Calculated properties

| compound | symmetry | theory | result |
|---|---|---|---|
| intermetallic ScLuZr6 | #187 | BEEF-vdW | unit cell volume 192.0 Å³; number of formula units Z 1 |
| L12 Ir3Sc | - | PBEsol | unit cell volume 59.29 Å³; number of atoms in the cell 4 |
| Bi3Rh3O11 (bismuth rhodium oxide) | #31 | r2SCAN | unit cell volume 426.0 Å³; number of atoms in the cell 34; volume per atom 12.53 Å³ |
| LaPtO3 | Pbcm | r2SCAN | unit cell volume (Z = 4) 299.6 Å³ |
| As2BiMg3P | #187 | PBEsol | unit cell volume (Z = 1) 203.9 Å³ |
| Ga2AlN3 | Imm2 | r2SCAN | unit cell volume (12 atoms) 132.8 Å³; volume per atom 11.07 Å³ |
| UO2 | Fm-3m | LDA | unit cell volume (Z = 4) 150.4 Å³ |
| CsCaI3 (cesium calcium iodide) | #63 | HSE06 | unit cell volume 911.3 Å³; number of formula units Z 4 |
| SrIn2S4 (strontium indium sulfide) | #66 | PET-OMat-S (machine-learned potential) | unit cell volume 752.5 Å³; number of formula units Z 4 |
| ZrNbSb (zirconium niobium antimonide) | #62 | r2SCAN | unit cell volume 251.5 Å³; number of formula units Z 4 |
| intermetallic Ta2NbW2Al4 | #12 | r2SCAN | unit cell volume (18 atoms) 292.7 Å³; volume per atom 16.26 Å³ |
| Hg2BiCl (mercury bismuth chloride) | #160 | MACE-MPA-0 (machine-learned potential) | unit cell volume (hexagonal axes, 12 atoms) 442.0 Å³; volume per atom 36.84 Å³ |
| Sr2HfRuO6 (strontium hafnium ruthenium oxide) | #87 | r2SCAN | unit cell volume (Z = 2) 257.6 Å³ |
| Rb2AuBr3Cl | Amm2 | PBEsol | unit cell volume 492.4 Å³; number of atoms in the cell 14 |
| Ta13S2 (tantalum sulfide) | #139 | r2SCAN | unit cell volume 536.1 Å³; number of atoms in the cell 30 |
| intermetallic TiRu2RhAl2 | #65 | PBEsol | unit cell volume 161.9 Å³; number of formula units Z 2 |
| intermetallic NiZnGa | #131 | PBEsol | unit cell volume (Z = 2) 87.55 Å³ |
| NdZn3Pb | I4mm | r2SCAN | unit cell volume 212.5 Å³; number of atoms in the cell 10 |
| Na2NiFeO4 | P2/c | r2SCAN | unit cell volume (16 atoms) 162.2 Å³ |
| LiMnO4 (lithium manganese oxide) | #63 | r2SCAN | unit cell volume 282.5 Å³; number of formula units Z 4 |
| HfZr5C4 | C2/m | r2SCAN | unit cell volume 310.6 Å³; number of formula units Z 2 |
| BiISe | #186 | HSE06+D3 | unit cell volume (Z = 2) 211.8 Å³ |
| TlMg2In2Cl7 (thallium magnesium indium chloride) | #12 | r2SCAN+rVV10 | unit cell volume 621.6 Å³; number of formula units Z 2 |
| Sm3Ru2Ge4 (samarium ruthenium germanide) | #12 | r2SCAN | unit cell volume 370.8 Å³; number of formula units Z 2; volume per atom 20.60 Å³ |
| Mo3S2Se4 | #156 | r2SCAN+rVV10 | unit cell volume (Z = 1) 183.2 Å³ |
| ScZrP2 (scandium zirconium phosphide) | #123 | SevenNet-0 (machine-learned potential) | unit cell volume 74.52 Å³; number of atoms in the cell 4 |
| Ca5OSe4 | #119 | LDA | unit cell volume (20 atoms) 564.6 Å³ |
| rock-salt TiN | Fm-3m | GFN1-xTB (tight binding) | unit cell volume (Z = 4) 73.40 Å³; volume per atom 9.175 Å³ |
| Ba2DyO6Sb | #225 | PBE | unit cell volume (40 atoms) 616.0 Å³; volume per atom 15.40 Å³ |
| Ta2NbC3 (tantalum niobium carbide) | #164 | PBEsol | unit cell volume 65.80 Å³; number of formula units Z 1 |
| BiInS3 (bismuth indium sulfide) | #36 | r2SCAN+rVV10 | unit cell volume 502.4 Å³; number of formula units Z 4 |
| luzonite AlGa3As4 | P-43m | r2SCAN | unit cell volume 182.3 Å³; number of formula units Z 1 |